Simulation summary

Task: estimate the r²SCAN result for HfNb4Mo5 (P4/mmm).
Answer: resistivity times mean free path along worst axis 9.78 ×10⁻¹⁶ Ω m²

Task: estimate the r2SCAN+rVV10 result for P6_3/mmc Zr(0001) grown on Pm-3m Ca3BiN(110) (remark: this method failed a lab check: work of separation).
Answer: work of separation 1.44 J/m²

Q: What does r2SCAN+U+rVV10 give for RbMnSn2Cl8 (P-1)?
A: The electron mass (at 8° from [1−11]) is 0.88 m_e and the electron mass (at 26° from [110]) is 1.8 m_e.

Q: What does r²SCAN give for V2RuB2 (P4/mbm)?
A: The net moment is 0.14 μB per atom.

Task: estimate the GGA-PBEsol result for a (21-34)-oriented Sc3AlO6 surface (R-3).
Answer: surface energy 1.41 J/m²

Task: estimate the r²SCAN result for Ti4AuInN2 (P-6m2).
Answer: field gradient Vzz (In) -23.1 ×10²¹ V/m², field gradient's asymmetry (In) 0.00, quadrupole coupling size (In) 430 MHz, highest NQR line (In) 71.7 MHz, field gradient Vzz (N) -0.27 ×10²¹ V/m² and field gradient's asymmetry (N) 0.00

Task: estimate the r²SCAN result for ordered CaSe0.25S0.75 (P2/c).
Answer: hole mass (at 7° from c) 0.81 m_e, hole mass (at 7° from the normal to the bc plane) 0.91 m_e and hole mass (along b) 0.92 m_e

Task: estimate the r2SCAN+U result for YCu3Ti4O12 (Im-3).
Answer: calculated band gap 0.00 eV

Q: What does r2SCAN+U give for Li8CoO6 (P63cm) (at 300 K)?
A: The frequency below which heat is carried (50%) is 87 cm-1 and the frequency below which heat is carried (90%) is 151 cm-1.

Task: estimate the r²SCAN result for stannite copper cadmium germanium sulfide.
Answer: band gap's slope at 300 K (by vibrations at a fixed lattice) -0.14 meV/K, band gap's zero point shift (by vibrations at a fixed lattice) -53 meV and band gap's shift at 300 K (by vibrations at a fixed lattice) -76 meV

Q: What does r²SCAN give for Ti4ZrV3Ge4 (I-42m) (remark: doubtful)?
A: The energy of mixing from TiVGe and TiZrGe in the P4/nmm structure is 37.37 meV/atom.

Q: What does r²SCAN give for a (0001)-oriented LuTaRu4Sn2 surface (R-3m)?
A: The work function is 2.81 eV.

Task: estimate the r2SCAN+rVV10 result for C20H20N6NiO10 (P-1).
Answer: hole mass (at 3° from the normal to the bc plane) 28 m_e and hole mass (at 4° from b) 44 m_e

Q: What does r²SCAN give for CuNbO3 (C2/m) (+3% biaxial strain in the (100) plane, other dimensions held)?
A: The lowest optical phonon at the zone centre (negative if imaginary) is 46.29 cm⁻¹.

Task: estimate the r²SCAN result for Nb2RuMo (Pmmm).
Answer: calculated band gap 0.00 eV

Q: What does r²SCAN give for ZrPt5 (Cmmm)?
A: The shear modulus is 84.9 GPa, the Young's modulus is 228 GPa, the Poisson ratio is 0.34, the density is 18.5 g/cm³, the hydrostatic bulk modulus is 242 GPa and the universal anisotropy index is 0.39.

Task: estimate the r²SCAN result for Ta3V (C2/m).
Answer: energy of formation -0.03 eV per atom

Q: What does r²SCAN give for SrIr2Sb2 (P4/nmm)?
A: The net spin moment (with spin-orbit coupling) is 0.21 μB per formula unit.

Task: estimate the r²SCAN result for BaPtF (R-3m) (at 300 K).
Answer: median speed (heat carriers along the worst direction) 1.4 km/s and median lifetime (heat carriers along the worst direction) 39 ps

Q: What does r²SCAN give for Ba on Hf's site in monoclinic HfO2 (P21/c) (remark: the host may rearrange around Ba_Hf(+1); a lower state of Ba_Hf(+1) may be missing; the host may rearrange around Ba_Hf(0))?
A: The transition level above valence band (+1/0) is 0.14 eV.

Task: estimate the r2SCAN+rVV10 result for a Zn atom occupying a Fe lattice site (Zn(Fe)) in FeNiGa2 (P4/mmm) (1 in 8).
Answer: density of states within about 0.4 eV of the Fermi level 0.473 states/eV per atom, spin polarisation near the Fermi level -23.00 %, net spin moment of the cell 14.17 μB and largest spin moment on one atom 2.510 μB

Task: estimate the r²SCAN result for ZrCr2AlC2 (P6_3/mmc) (on the lattice of TiCr2AlC2).
Answer: density of states within about 0.4 eV of the Fermi level 0.742 states/eV per atom, shear modulus (Hill average) 140.1 GPa, Young's modulus (Hill average) 348.9 GPa, elastic constant C11 394.9 GPa, elastic constant C12 118.1 GPa and elastic constant C13 168.3 GPa

Q: What does r2SCAN+U give for KMnF6 (P-1)?
A: The effective density of valence states at 300 K is 6.2e+20 per cm³, the distance to the next valence band of its spin is 0.10 eV and the distance to the valence top of the other spin is 0.33 eV.

Q: What does DD-RSH-CAM give for a Mg atom occupying a Ga lattice site (Mg(Ga)) in ordered Ga0.5Al0.5N (Pmc2_1) (remark: further charges may be stable)?
A: The transition level above valence band (0/-1) is 1.06 eV and the transition level below conduction band (0/-1) is 3.96 eV.

Q: What does HISS give for AuRhS2 (P2/c)?
A: The calculated band gap is 1.33 eV.

Task: estimate the r2SCAN+rVV10 with HSE06 band edges result for a Ge-on-Si antisite (Ge(Si)) in Ge2SiS4 (P2_1/c) (in the growth that favours it most).
Answer: formation energy with Fermi level at valence band top (charge +2) 0.43 eV, formation energy with Fermi level at valence band top (charge +1) 0.00 eV, formation energy with Fermi level at valence band top (charge 0) 0.17 eV, formation energy with Fermi level at valence band top (charge -1) 2.65 eV and formation energy with Fermi level at valence band top (charge -2) 4.28 eV

Q: What does r2SCAN+rVV10 shifted to the HSE06 gap give for C26H24N2O4 (P-1)?
A: The onset of direct absorption at 1 per μm is 4.75 eV, the calculated onset above band gap is 0.12 eV, the onset of direct absorption at 10 per μm is 4.92 eV, the direct absorption at 589 nm is 0.00 per μm and the efficiency of an ideal solar cell 0.5 μm thick by direct absorption is 0.0 %.

Task: estimate the HSE06 with spin–orbit coupling result for SnTeSe4 (C2/m).
Answer: undoped Seebeck coefficient (300 K) -116 μV/K, undoped Seebeck coefficient (600 K) -91 μV/K and undoped Seebeck coefficient (900 K) -79 μV/K

Q: What does PBEsol+DMFT give for Sc2CrNi9 (P4/mmm)?
A: The largest lasting moment of a d shell in the paramagnet is 2.163 μB and the largest instantaneous moment of a d shell is 2.905 μB.

Task: estimate the r²SCAN result for a neutral He interstitial in LaTiO3 (R-3c) (30-atom cell) (remark: doubtful).
Answer: density of states within about 0.4 eV of the Fermi level 0.460 states/eV per atom

Task: estimate the GGA-PBEsol result for Y3Te2Se (P-3m1) (remark: without LO-TO splitting).
Answer: top optical phonon 208 cm⁻¹

Q: What does G0W0+BSE give for cesium hexafluoroiodate(V) (R-3) (+2% biaxial strain in the (10-10) plane)?
A: The binding energy of the lowest direct exciton is 2.368 eV, the energy of the lowest bright exciton is 5.083 eV and the refractive index at 589 nm with excitons is 1.572.